DFT results

Calculations on NaCu3Hf2O6 (C2/m) with hybrid DFT (HSE06) yield a calculated smallest valence-to-conduction band separation at the same k-point of 3.68 eV, a calculated band gap including spin-orbit coupling of 3.63 eV, a mass density of 6.73 g/cm3 and an energy above the convex hull of competing phases of 2 meV/atom.

Calculations on YIG (Y3Fe5O12) with r2SCAN+U yield a calculated smallest valence-to-conduction band separation at the same k-point of 2.34 eV. When Y3Fe5O12 (Ia-3d) is measured, the band gap is 2.8 eV.

Calculations on CsAs3O6 (P-1) with hybrid DFT (HSE06) yield a calculated smallest valence-to-conduction band separation at the same k-point of 5.17 eV, a calculated band gap including spin-orbit coupling of 5.14 eV, a mass density of 3.66 g/cm3 and an energy above the convex hull of competing phases of 25 meV/atom.

With hybrid DFT (HSE06), we obtain for ThCN (C2/m) a calculated smallest valence-to-conduction band separation at the same k-point of 2.91 eV.

With hybrid DFT (HSE06), we obtain for BiCmO3 (C2/m) a calculated smallest valence-to-conduction band separation at the same k-point of 3.07 eV and a calculated band gap including spin-orbit coupling of 2.22 eV.

With hybrid DFT (HSE06), we obtain for InGeTaS5 (P-1) a calculated smallest valence-to-conduction band separation at the same k-point of 0.98 eV, a calculated band gap including spin-orbit coupling of 0.78 eV and a calculated Eg^dir (with SOC) of 0.99 eV.

Calculations on pyrite-type OsSe2 with hybrid DFT (HSE06) yield a calculated smallest valence-to-conduction band separation at the same k-point of 0.93 eV.

With hybrid DFT (HSE06), we obtain for Li3SbS4 (I-42m) a calculated smallest valence-to-conduction band separation at the same k-point of 3.37 eV, a calculated band gap including spin-orbit coupling of 3.31 eV and a calculated Eg^dir (with SOC) of 3.35 eV.

With GW (G0W0 from r2SCAN), we obtain for beta-MgSO4 a calculated smallest valence-to-conduction band separation at the same k-point of 9.82 eV, a quasiparticle weight at the valence band maximum of 0.82 and a QP weight at the CBM of 0.87.

Calculations on K3Yb(BO3)2 (Pnnm) with hybrid DFT (HSE06) yield a calculated smallest valence-to-conduction band separation at the same k-point of 4.18 eV.

With HSE06+D3, we obtain for double perovskite Ca2AlTaO6 a calculated smallest valence-to-conduction band separation at the same k-point of 6.09 eV.

Calculations on the cesium lithium nickel fluoride Cs2Li2NiF6 (C2/m) with hybrid DFT (HSE06) yield a calculated smallest valence-to-conduction band separation at the same k-point of 5.96 eV.

Calculations on O3-NaScO2 with hybrid DFT (HSE06) yield a calculated smallest valence-to-conduction band separation at the same k-point of 6.58 eV, a mass density of 3.55 g/cm3 and an energy above the convex hull of competing phases of -186 meV/atom.

Calculations on ordered Sc2Se2.5S0.5 (C2/m) with hybrid DFT (HSE06) yield a calculated smallest valence-to-conduction band separation at the same k-point of 0.59 eV, a calculated band gap including spin-orbit coupling of 0.40 eV and a calculated Eg^dir (with SOC) of 0.45 eV.

Calculations on C13H11NOS (P21) with hybrid DFT (HSE06) yield a calculated smallest valence-to-conduction band separation at the same k-point of 4.45 eV and a calculated band gap including spin-orbit coupling of 4.43 eV.

With r2SCAN+rVV10, we obtain for the potassium hafnium sulfide K3HfS3 (C2/m) a calculated smallest valence-to-conduction band separation at the same k-point of 0.73 eV and a calculated band gap including spin-orbit coupling of 0.54 eV.

Calculations on the calcium scandium oxide CaSc2O4 (Cmcm) with hybrid DFT (HSE06) yield a calculated smallest valence-to-conduction band separation at the same k-point of 4.69 eV.

With hybrid DFT (HSE06), we obtain for SrAgSbSe3 (P21/m) a calculated smallest valence-to-conduction band separation at the same k-point of 1.41 eV, a calculated band gap including spin-orbit coupling of 1.21 eV and a calculated Eg^dir (with SOC) of 1.31 eV.

Calculations on Dy2OS2 (Pnma) with hybrid DFT (HSE06) (remark: 4f levels left out) yield a calculated smallest valence-to-conduction band separation at the same k-point of 3.13 eV.

With hybrid DFT (HSE06), we obtain for NaGaTeS (I212121) a calculated smallest valence-to-conduction band separation at the same k-point of 3.01 eV, a calculated band gap including spin-orbit coupling of 2.90 eV and a calculated Eg^dir (with SOC) of 2.90 eV.

With hybrid DFT (HSE06), we obtain for Na2TlInSe4 (I-4) a calculated smallest valence-to-conduction band separation at the same k-point of 1.85 eV, a calculated band gap including spin-orbit coupling of 1.79 eV and a calculated Eg^dir (with SOC) of 1.79 eV.

Calculations on C35H38O5 (P1) with hybrid DFT (HSE06) yield a calculated smallest valence-to-conduction band separation at the same k-point of 5.03 eV and a calculated band gap including spin-orbit coupling of 5.01 eV.

With GW (G0W0 from r2SCAN), we obtain for Bi2TeO6 (P21/c) a calculated smallest valence-to-conduction band separation at the same k-point of 5.61 eV, a quasiparticle weight at the valence band maximum of 0.76, a QP weight at the CBM of 0.82, a calculated band gap including spin-orbit coupling of 5.14 eV and a calculated Eg^dir (with SOC) of 5.20 eV.

Calculations on Cs3AsO3 (P213) with hybrid DFT (HSE06) yield a calculated smallest valence-to-conduction band separation at the same k-point of 4.51 eV and a calculated band gap including spin-orbit coupling of 4.37 eV.